[r²SCAN] marcasite-type sodium superoxide: energy above hull = 0.0 meV/atom, cohesive energy = 3.11 eV/atom, density = 2.31 g/cm³ [experiment: density = 2.25 g/cm³ (marcasite type (III), below -77 C)]